r²SCANh gives OF2 (Aea2) a volume per atom of 15.5 Å³/atom.